Simulation summary

r2SCAN+rVV10 predicts that Na2CdSnS4 in I-4 has a mean atomic volume of 25.8 Å3/atom.